{"formula": "AlZn2AgLa4", "sg": "C2/m", "case": "R-3m configuration", "xc": "HSE12s", "theoretical band gap [eV]": 0.0}